r²SCAN run on VCoRhGa (F-43m) finished: interband absorption edge = 0.44 eV, total solar absorptance of an opaque surface = 44 %, luminous transmittance of a 10 nm thick film = 10 %, mean interband ε″ (800–2500 nm) = 28
r²SCAN run on pyrite-type osmium diselenide finished: interband absorption edge = 1.40 eV, total solar absorptance of an opaque surface = 57 %, luminous transmittance of a 10 nm thick film = 25 %, mean interband ε″ (800–2500 nm) = 0.86